Formula, Symmetry, Functional, Result
Ba2Cu(PO4)2, C2/m, r2SCAN meta-GGA, me*[010] 7.0 m_e; electron effective mass me* at 3° from a 25 m_e
hexagonal YGaO3, No. 185, r2SCAN meta-GGA, me* (∥ ab) 0.39 m_e; electron effective mass along c 0.46 m_e
C12H14ClN5O4, P-1, r2SCAN+rVV10, electron effective mass me* at 4° from a 6.8 m_e; effective mass of electrons at an angle of 20° to the crystallographic b axis 22 m_e; electron m* at 14° relative to the a–b plane normal 44 m_e
KCaVCl6, No. 163, r2SCAN+U+rVV10, me* (∥ ab) 12 m_e; electron effective mass along c 12 m_e
SrSn(SO4)2, No. 147, r2SCAN meta-GGA, me* (∥ ab) 1.2 m_e; electron effective mass along c 25 m_e
Li6Pb2O7, No. 2, r2SCAN meta-GGA, effective mass of electrons at an angle of 12° to [1−10] 0.42 m_e; effective mass of electrons at an angle of 12° to [110] 0.50 m_e; electron m* at 9° relative to the a–b plane normal 0.60 m_e
Rb3NaMn2O8, P-3m1, r2SCAN+U, me* (∥ ab) 4.0 m_e; electron effective mass along c 8.2 m_e
CuPaSn2S5, No. 36, r2SCAN+rVV10, electron effective mass along the a axis 4.1 m_e; electron effective mass along c 13 m_e
C4HClN2S2, No. 14, r2SCAN+rVV10, me*[010] 1.5 m_e; electron effective mass along c 2.1 m_e; electron effective mass m* parallel to the reciprocal axis a* 3.4 m_e
C12H10CuIN6, No. 2, r2SCAN+rVV10, electron m* at 19° relative to the a–b plane normal 1.8 m_e; electron effective mass me* at 16° from a 5.7 m_e; effective mass of electrons at an angle of 21° to the crystallographic b axis 11 m_e
Na3MoO4Cl, No. 129, r2SCAN meta-GGA, me* (∥ ab) 2.7 m_e; electron effective mass along c 3.9 m_e
LaAg2O4, I41/a, r2SCAN meta-GGA, me* (∥ ab) 3.4 m_e; electron effective mass along c 2.4 m_e
LaThTaN4, No. 107, r2SCAN meta-GGA, me* (∥ ab) 0.15 m_e
C9H11N3O2, No. 9, r2SCAN+rVV10, me* at 15° from c 16 m_e; conduction-band effective mass 15° off the bc-plane normal 34 m_e
CsMgAsO4, No. 148, r2SCAN meta-GGA, me* (∥ ab) 0.44 m_e; electron effective mass along c 0.50 m_e
SrAcVO4, No. 107, r2SCAN+U, me* (∥ ab) 0.58 m_e
AgTaP2O6(P2O7), No. 19, r2SCAN meta-GGA, me*[010] 5.8 m_e; electron effective mass along the a axis 10 m_e; electron effective mass along c 30 m_e
LaAuOSe, No. 4, r2SCAN+rVV10, electron effective mass along the a axis 0.42 m_e; me*[010] 0.96 m_e; effective electron mass along c* 5.5 m_e
Rb2PtI2Cl4, I4/mmm, r2SCAN+rVV10, me* (∥ ab) 0.83 m_e; electron effective mass along c 0.16 m_e
C5H5ON3, No. 2, r2SCAN+rVV10, electron effective mass me* at 7° from a 1.2 m_e; effective mass of electrons at an angle of 19° to the crystallographic b axis 3.9 m_e; electron m* at 17° relative to the a–b plane normal 11 m_e
C12H8B2I2, No. 12, r2SCAN+rVV10, me* at 2° from c 0.60 m_e; me*[010] 2.1 m_e; conduction-band effective mass 2° off the bc-plane normal 4.3 m_e
Ba5Er2Al2ZrO13, No. 194, r2SCAN meta-GGA, me* (∥ ab) 0.78 m_e; electron effective mass along c 2.3 m_e
Rb3Ac2BiSe6, C2/m, r2SCAN+rVV10, electron m* at 5° relative to the a–b plane normal 0.65 m_e; electron effective mass me* at 5° from a 1.2 m_e; me*[010] 1.2 m_e
Ca2InMoO6, No. 12, r2SCAN+U, effective electron mass along c* 0.98 m_e; me*[010] 1.1 m_e; electron effective mass along the a axis 1.2 m_e
RbMnVCl6, No. 5, r2SCAN+U+rVV10, conduction-band effective mass 2° off the bc-plane normal 5.8 m_e; me*[010] 8.6 m_e
MnPt2Se6, No. 12, r2SCAN+rVV10, conduction-band effective mass 9° off the bc-plane normal 0.57 m_e; me*[010] 0.83 m_e; me* at 9° from c 1.2 m_e
MnSe, Amm2, r2SCAN meta-GGA, electron effective mass along the a axis 0.57 m_e; me*[010] 1.2 m_e; electron effective mass along c 1.3 m_e
RbLaHgSe3, No. 63, r2SCAN+rVV10, electron effective mass along the a axis 0.22 m_e; electron effective mass along c 0.26 m_e; me*[010] 0.39 m_e
RbCeAlS4, No. 11, r2SCAN+rVV10, electron effective mass along the a axis 20 m_e; me*[010] 38 m_e
Ba2Cu2F7, No. 2, r2SCAN meta-GGA, effective mass of electrons at an angle of 16° to [1−11] 18 m_e; effective mass of electrons at an angle of 7° to [111] 30 m_e
Ga2GeBr6Cl2, No. 147, r2SCAN+rVV10, me* (∥ ab) 0.44 m_e; electron effective mass along c 1.0 m_e
BaCaAsCl, No. 160, r2SCAN+rVV10, me* (∥ ab) 0.49 m_e; electron effective mass along c 0.48 m_e